TiPoO4 (P2_1) by r2SCANh -> electronic permittivity 6.21, lowest optical vibration at Γ 91 cm⁻¹, highest vibration at Γ, with the longitudinal shift 871 cm⁻¹
Fe3Al (triiron aluminide) (I4/mmm), under biaxial strain of -1% in the (001) plane by OFR2 -> net magnetic moment 1.51 μB/atom; vs lab value: unstrained Fe3Al (Fm-3m): saturation moment per atom 1.3 μB